formula & symmetry & case & theory & remark & result \\
\hline
NdP (neodymium phosphide) & No. 225 & (001) facet, 5.8 Å thick layer & BLYP+U & doubtful: it includes the strain energy of another functional's geometry & surface energy 1.04 J m⁻² \\
LiCrAl6 & P4/mmm & - & r²SCAN & - & density of electronic states at ε$_{F}$ 0.22 per eV per atom \\
LaCuGa2Si & Imm2 & - & r²SCAN & - & Fermi-level DOS projected onto La 5d orbitals (per eV per La atom) 0.29; Fermi-level DOS projected onto La 4f orbitals (per eV per La atom) 0.12; Fermi-level DOS projected onto Cu 3d orbitals (per eV per Cu atom) 0.069; Fermi-level DOS projected onto Ga 4s orbitals (per eV per Ga atom) 0.046; Fermi-level DOS projected onto Ga 4p orbitals (per eV per Ga atom) 0.15; Fermi-level DOS projected onto Si 3p orbitals (per eV per Si atom) 0.21 \\
keutschite (AgCu$_{2}$AsS$_{4}$) & - & $\mathrm{v_{Cu}}$ & HSE06 & - & (1−/0) acceptor level above the valence band 0.04 eV; (1−/0) acceptor level below the conduction band 1.16 eV \\
Gd$_{3}$AgGeS$_{7}$ & No. 173 & - & r²SCAN & - & saturation magnetization 0.32 T \\
SrCa$_{2}$S$_{3}$ & No. 71 & - & r2SCAN shifted to the HSE06 gap & - & zero-frequency electronic refractive index 2.10; ion-clamped dielectric constant 4.43; index of refraction at 589 nm 2.18; static electronic birefringence 0.002; birefringence at 589 nm 0.003; Abbe coefficient 19 \\
gamma-yttrium disilicate & No. 14 & $\mathrm{Si_{i}}$, in the growth environment that most promotes this defect & r2SCAN with HSE06 band edges & further charges may be stable & defect formation energy at mid-gap 3.44 eV \\
Zr6IrBi2 intermetallic & P-62m & - & r²SCAN & - & Drude plasma energy ħΩ_p 3.30 eV; Fermi-surface rms average of v$_{F}$ 4.00 ×10⁵ m/s; resistivity–mean free path product (ρλ) 18.4 ×10⁻¹⁶ Ω m²; ħω_p,min 1.97 eV; max. plasma freq. 5.00 eV; product of bulk resistivity and mean free path (ρ$_{0λ}$) along the optimal axis 8.26 ×10⁻¹⁶ Ω m² \\
Hf$_{4}$CN & No. 65 & - & SevenNet-0 (machine-learned potential) & - & wavenumber of the lowest-lying optical phonon at the Brillouin zone centre (negative if imaginary) -29.83 1/cm \\
SrPd$_{3}$Sb$_{2}$ & No. 12 & - & r²SCAN & - & Drude plasma energy ħΩ_p 2.92 eV; Fermi-surface rms average of v$_{F}$ 3.91 ×10⁵ m/s; resistivity–mean free path product (ρλ) 24.4 ×10⁻¹⁶ Ω m²; ħω_p,min 2.44 eV; max. plasma freq. 3.57 eV; product of bulk resistivity and mean free path (ρ$_{0λ}$) along the optimal axis 17.7 ×10⁻¹⁶ Ω m² \\
MgCd$_{2}$ZnTe$_{4}$ & No. 82 & - & r2SCAN+rVV10 and r2SCAN & - & maximum squared thickness-shear coupling factor 0.4 %; largest effective transverse piezoelectric coefficient of a clamped film 0.09 C m⁻²; maximum thin-film energy harvesting figure of merit 0.1 GPa \\
crystalline AgMo on amorphous HfO2 with 4.5 O/nm² between them & - & - & r²SCAN & a learned potential made the glass & workfunction of the detached gate metal 4.889 eV; rigid work of separation 2.031 J m⁻² \\
ZnNiVO(PO$_{4}$)$_{2}$ & No. 62 & - & r2SCAN+U shifted to the HSE06 gap & - & optical absorption edge at 1 μm⁻¹ (direct transitions only) 3.63 eV; theoretical optical absorption onset relative to E$_{g}$ 0.14 eV; optical absorption edge at 10 μm⁻¹ (direct transitions only) 4.76 eV; absorption coefficient at 589 nm from direct transitions 0.00 per μm; η$_{max}$ of an ideal 0.5 μm thick solar cell (direct transitions only) 0.3 % \\
Zn$_{3}$(PO$_{4}$)$_{2}$·8H$_{2}$O & No. 12 & - & r2SCAN + SOC & - & magnitude of the valence-band spin splitting 0.00 meV; linear-in-k valence-band spin-splitting parameter 0.00 eV Å; CB spin splitting 0.00 meV; spin-splitting strength α in the conduction band 0.00 eV Å \\
Rh & R-3m & - & LDA (VWN) & - & N(E) within ~0.2 eV of E$_{F}$ 1.507 states/eV per atom; mean Fermi velocity ⟨v$_{F}$⟩ 4.046 10⁵ m/s \\
Sc$_{3}$TaO$_{7}$ & No. 20 & hole transport & HSE06 + SOC & - & largest ratio of power factor to scattering time at 300 K 13 ×10¹⁰ W/(m K² s); largest ratio of power factor to scattering time at 600 K 19 ×10¹⁰ W/(m K² s); largest ratio of power factor to scattering time at 900 K 22 ×10¹⁰ W/(m K² s) \\
ZrNi$_{4}$Au & No. 216 & - & r²SCAN & - & Drude plasma energy ħΩ_p 3.32 eV; Fermi-surface rms average of v$_{F}$ 3.52 ×10⁵ m/s; resistivity–mean free path product (ρλ) 16.6 ×10⁻¹⁶ Ω m²; spin polarisation of the current -37 % \\
Y8NSe3S4 & R-3m & - & r²SCAN & - & theoretical band gap 0.00 eV \\
CuAl3P2Se2 & P-4m2 & P vacancy & DD-RSH-CAM & further charges may be stable & (1−/1+) transition level above the valence band 1.32 eV; (1−/1+) transition level below the conduction band 1.08 eV \\
pyrochlore Mn$_{2}$Sc$_{2}$O$_{7}$ & - & - & HSE06 & - & theoretical minimum direct energy gap 3.03 eV; density 4.75 g/cm^3; signed distance to the hull of all other phases (positive above) -28 meV atom⁻¹ \\
LiNbO$_{2}$ (0001) [P6$_{3}$/mmc]/Si$_{3}$N$_{4}$ (10$\bar{1}$0) [P31c] interface & - & - & r2SCAN+rVV10 & - & work of separation per unit area 2.24 J m⁻²; shortest film–substrate distance 1.64 Å; interface dipole Δ -1.98 eV \\
amorphous Si70B30 oxynitride with 9% N & - & - & r²SCAN & a learned potential made the glass & static relative permittivity ε$_{r}$ 4.045 \\
amorphous Si$_{25}$Zr$_{8.3}$O$_{66.7}$ & - & - & r2SCAN+rVV10 & a learned potential made the glass & clamped-ion relative permittivity 2.59; total static dielectric constant 6.59 \\
Sc$_{4}$Mg$_{3}$Co & No. 123 & - & r²SCAN & - & saturation magnetization 0.064 T; spin polarization at E$_{F}$ 32 % \\